Simulation summary

Crystal	Symmetry	Theory	Remark	Result
Cs2Rb3AuP2	P6_3/mmc	r²SCAN+rVV10 shifted to the HSE06 gap	-	calculated absorption onset relative to the band gap 0.61 eV; photon energy hν at the 10 per micron onset of direct absorption 1.71 eV; α at 589 nm (direct transitions only) 21 per μm; photovoltaic efficiency limit of a 0.5 μm film from direct optical transitions 17.1 %
MgTiV(PO4)3	Cc	r²SCAN+U shifted to the HSE06 gap	-	calculated absorption onset relative to the band gap 0.10 eV; photon energy hν at the 10 per micron onset of direct absorption 3.00 eV; α at 589 nm (direct transitions only) 0.00 per μm; photovoltaic efficiency limit of a 0.5 μm film from direct optical transitions 6.9 %
tin disulfide (SnS2)	R-3m	r²SCAN+rVV10 shifted to the HSE06 gap	-	calculated absorption onset relative to the band gap 0.39 eV; photon energy hν at the 10 per micron onset of direct absorption 3.38 eV; α at 589 nm (direct transitions only) 0.00 per μm; photovoltaic efficiency limit of a 0.5 μm film from direct optical transitions 9.4 %
ordered Ba0.5Sr0.5Te0.5S0.5	R3m	r²SCAN+rVV10 shifted to the HSE06 gap	-	calculated absorption onset relative to the band gap 0.54 eV; photon energy hν at the 10 per micron onset of direct absorption 3.19 eV; α at 589 nm (direct transitions only) 0.00 per μm; photovoltaic efficiency limit of a 0.5 μm film from direct optical transitions 4.7 %
RbPuH2Cl8	P-1	r²SCAN+rVV10 shifted to the HSE06 gap	-	calculated absorption onset relative to the band gap 0.36 eV; photon energy hν at the 10 per micron onset of direct absorption 2.96 eV; α at 589 nm (direct transitions only) 0.00 per μm; photovoltaic efficiency limit of a 0.5 μm film from direct optical transitions 11.1 %
Rb3Pa3UN8	R-3m	r²SCAN shifted to the HSE06 gap + SOC	-	calculated absorption onset relative to the band gap 0.39 eV; photon energy hν at the 10 per micron onset of direct absorption 3.61 eV; α at 589 nm (direct transitions only) 0.00 per μm; photovoltaic efficiency limit of a 0.5 μm film from direct optical transitions 5.4 %
InAlSe2	P-1	r²SCAN+rVV10 shifted to the HSE06 gap	-	calculated absorption onset relative to the band gap 0.52 eV; photon energy hν at the 10 per micron onset of direct absorption 2.21 eV; α at 589 nm (direct transitions only) 9.5 per μm; photovoltaic efficiency limit of a 0.5 μm film from direct optical transitions 17.9 %
PrHo3S6	P21/m	r²SCAN shifted to the HSE06 gap	4f levels left out	calculated absorption onset relative to the band gap 0.67 eV; photon energy hν at the 10 per micron onset of direct absorption 3.83 eV; α at 589 nm (direct transitions only) 0.050 per μm; photovoltaic efficiency limit of a 0.5 μm film from direct optical transitions 10.2 %
Li3CeNp2Se6	C2/m	r²SCAN shifted to the HSE06 gap	-	calculated absorption onset relative to the band gap 0.68 eV; photon energy hν at the 10 per micron onset of direct absorption 2.29 eV; α at 589 nm (direct transitions only) 4.5 per μm; photovoltaic efficiency limit of a 0.5 μm film from direct optical transitions 15.3 %
InPaSe3	Cmcm	r²SCAN+rVV10 shifted to the HSE06 gap	-	calculated absorption onset relative to the band gap 0.37 eV; photon energy hν at the 10 per micron onset of direct absorption 2.07 eV; α at 589 nm (direct transitions only) 14 per μm; photovoltaic efficiency limit of a 0.5 μm film from direct optical transitions 19.7 %
Cs2MnBr5	P4/mmm	r²SCAN+U+rVV10 shifted to the HSE06 gap	-	calculated absorption onset relative to the band gap 0.05 eV; photon energy hν at the 10 per micron onset of direct absorption 1.96 eV; α at 589 nm (direct transitions only) 14 per μm; photovoltaic efficiency limit of a 0.5 μm film from direct optical transitions 28.8 %
Bi16O25	I-42m	r²SCAN shifted to the HSE06 gap	-	calculated absorption onset relative to the band gap 0.00 eV; photon energy hν at the 10 per micron onset of direct absorption 0.66 eV; α at 589 nm (direct transitions only) 3.6 per μm; photovoltaic efficiency limit of a 0.5 μm film from direct optical transitions 16.0 %
LaAlIrO6	P-31c	r²SCAN shifted to the HSE06 gap	-	calculated absorption onset relative to the band gap 0.22 eV; photon energy hν at the 10 per micron onset of direct absorption 2.25 eV; α at 589 nm (direct transitions only) 2.2 per μm; photovoltaic efficiency limit of a 0.5 μm film from direct optical transitions 19.0 %
PbYCuSe3	Cmcm	r²SCAN shifted to the HSE06 gap + SOC	-	calculated absorption onset relative to the band gap 0.27 eV; photon energy hν at the 10 per micron onset of direct absorption 2.24 eV; α at 589 nm (direct transitions only) 4.2 per μm; photovoltaic efficiency limit of a 0.5 μm film from direct optical transitions 19.2 %
Sr2MnSbO6	I4/m	r²SCAN+U shifted to the HSE06 gap	-	calculated absorption onset relative to the band gap 0.80 eV; photon energy hν at the 10 per micron onset of direct absorption 2.91 eV; α at 589 nm (direct transitions only) 0.00 per μm; photovoltaic efficiency limit of a 0.5 μm film from direct optical transitions 4.5 %
La3YTe6	Pnnm	r²SCAN+rVV10 shifted to the HSE06 gap	-	calculated absorption onset relative to the band gap 0.59 eV; photon energy hν at the 10 per micron onset of direct absorption 2.19 eV; α at 589 nm (direct transitions only) 7.6 per μm; photovoltaic efficiency limit of a 0.5 μm film from direct optical transitions 9.5 %
C17H13N3OS	P2_1/m	r²SCAN+rVV10 shifted to the HSE06 gap	-	calculated absorption onset relative to the band gap 0.12 eV; photon energy hν at the 10 per micron onset of direct absorption 2.96 eV; α at 589 nm (direct transitions only) 0.00 per μm; photovoltaic efficiency limit of a 0.5 μm film from direct optical transitions 8.3 %
AuGa5Te8	C2	r²SCAN+rVV10 shifted to the HSE06 gap	-	calculated absorption onset relative to the band gap 0.82 eV; photon energy hν at the 10 per micron onset of direct absorption 1.90 eV; α at 589 nm (direct transitions only) 18 per μm; photovoltaic efficiency limit of a 0.5 μm film from direct optical transitions 12.2 %
Mn2RhI6	C2/m	r²SCAN+U+rVV10 shifted to the HSE06 gap	-	calculated absorption onset relative to the band gap 0.50 eV; photon energy hν at the 10 per micron onset of direct absorption 2.17 eV; α at 589 nm (direct transitions only) 5.7 per μm; photovoltaic efficiency limit of a 0.5 μm film from direct optical transitions 21.4 %
AgIrF5	C2/c	r²SCAN shifted to the HSE06 gap	-	calculated absorption onset relative to the band gap 0.07 eV; photon energy hν at the 10 per micron onset of direct absorption 2.47 eV; α at 589 nm (direct transitions only) 0.00 per μm; photovoltaic efficiency limit of a 0.5 μm film from direct optical transitions 16.1 %
K2UO2I4	C2/m	r²SCAN shifted to the HSE06 gap + SOC	-	calculated absorption onset relative to the band gap 0.06 eV; photon energy hν at the 10 per micron onset of direct absorption 3.15 eV; α at 589 nm (direct transitions only) 0.00 per μm; photovoltaic efficiency limit of a 0.5 μm film from direct optical transitions 15.3 %
TlInO2	R-3m	r²SCAN shifted to the HSE06 gap	-	calculated absorption onset relative to the band gap 0.72 eV; photon energy hν at the 10 per micron onset of direct absorption 2.83 eV; α at 589 nm (direct transitions only) 1.2 per μm; photovoltaic efficiency limit of a 0.5 μm film from direct optical transitions 11.7 %
CsAgTe2	C2/m	r²SCAN+rVV10 shifted to the HSE06 gap	-	calculated absorption onset relative to the band gap 0.17 eV; photon energy hν at the 10 per micron onset of direct absorption 1.62 eV; α at 589 nm (direct transitions only) 15 per μm; photovoltaic efficiency limit of a 0.5 μm film from direct optical transitions 24.2 %
Li2CrHf2S6	C2/m	r²SCAN shifted to the HSE06 gap	-	calculated absorption onset relative to the band gap 0.20 eV; photon energy hν at the 10 per micron onset of direct absorption 1.57 eV; α at 589 nm (direct transitions only) 11 per μm; photovoltaic efficiency limit of a 0.5 μm film from direct optical transitions 26.3 %
Ba2CaPbSe4	P2/m	r²SCAN shifted to the HSE06 gap + SOC	-	calculated absorption onset relative to the band gap 0.05 eV; photon energy hν at the 10 per micron onset of direct absorption 2.98 eV; α at 589 nm (direct transitions only) 0.00 per μm; photovoltaic efficiency limit of a 0.5 μm film from direct optical transitions 11.2 %
KTlIn2Br4	P2/m	r²SCAN+rVV10 shifted to the HSE06 gap	-	calculated absorption onset relative to the band gap 0.08 eV; photon energy hν at the 10 per micron onset of direct absorption 3.32 eV; α at 589 nm (direct transitions only) 0.00 per μm; photovoltaic efficiency limit of a 0.5 μm film from direct optical transitions 13.7 %
Mn4(PO4)3	P-1	r²SCAN+U shifted to the HSE06 gap	-	calculated absorption onset relative to the band gap 0.01 eV; photon energy hν at the 10 per micron onset of direct absorption 2.05 eV; α at 589 nm (direct transitions only) 14 per μm; photovoltaic efficiency limit of a 0.5 μm film from direct optical transitions 20.0 %
Cs3NaAg2Bi2	Pm	r²SCAN shifted to the HSE06 gap + SOC	-	calculated absorption onset relative to the band gap 0.35 eV; photon energy hν at the 10 per micron onset of direct absorption 1.68 eV; α at 589 nm (direct transitions only) 33 per μm; photovoltaic efficiency limit of a 0.5 μm film from direct optical transitions 22.0 %
ordered TlI0.5Br0.5	P4/mmm	r²SCAN+rVV10 shifted to the HSE06 gap	-	calculated absorption onset relative to the band gap 0.50 eV; photon energy hν at the 10 per micron onset of direct absorption 3.57 eV; α at 589 nm (direct transitions only) 0.00 per μm; photovoltaic efficiency limit of a 0.5 μm film from direct optical transitions 7.2 %
FrHgPo	Immm	r²SCAN+rVV10 shifted to the HSE06 gap	-	calculated absorption onset relative to the band gap 0.00 eV; α at 589 nm (direct transitions only) 25 per μm; photovoltaic efficiency limit of a 0.5 μm film from direct optical transitions 8.2 %
CoPdPt2O6	Cmmm	r²SCAN+U shifted to the HSE06 gap	-	calculated absorption onset relative to the band gap 0.31 eV; photon energy hν at the 10 per micron onset of direct absorption 2.74 eV; α at 589 nm (direct transitions only) 0.00 per μm; photovoltaic efficiency limit of a 0.5 μm film from direct optical transitions 12.2 %
KAgNpS3	Cmcm	r²SCAN shifted to the HSE06 gap	-	calculated absorption onset relative to the band gap 0.07 eV; photon energy hν at the 10 per micron onset of direct absorption 2.32 eV; α at 589 nm (direct transitions only) 2.2 per μm; photovoltaic efficiency limit of a 0.5 μm film from direct optical transitions 20.8 %